Calculated properties

Task: estimate the CHGNet 0.3.0+D3(BJ) (machine-learned potential) result for GaInO3 [R3c].
Answer: unit cell volume (hexagonal axes) 335.7 Å³, number of atoms in the cell 30 and volume per atom 11.19 Å³

Q: What does PBEsol give for HfMoWN3 [Imm2]?
A: The unit cell volume (Z = 2) is 131.7 Å³ and the volume per atom is 10.98 Å³.

Q: What does PET-OMat-S (machine-learned potential) give for MoCu4 [I4/mmm]?
A: The unit cell volume is 126.4 Å³ and the number of formula units Z is 2.

Task: estimate the rev-vdW-DF2 result for stibine (SbH3) [Ama2] (remark: doubtful).
Answer: unit cell volume 281.8 Å³ and number of formula units Z 4

Q: What does LDA give for HfTiSe2Te2 [P3m1]?
A: The unit cell volume is 144.4 Å³ and the number of formula units Z is 1.

Q: What does optB88-vdW give for Ti2SSe3 [P3m1]?
A: The unit cell volume is 132.6 Å³ and the number of atoms in the cell is 6.

Task: estimate the r²SCAN result for Gd3As2Te [P-3m1].
Answer: unit cell volume 162.1 Å³, number of atoms in the cell 6 and volume per atom 27.02 Å³

Q: What does PET-OMat-S (machine-learned potential) give for lithium thiophosphate (Li3PS4) [I-42m]?
A: The unit cell volume is 317.0 Å³, the number of formula units Z is 2 and the volume per atom is 19.81 Å³.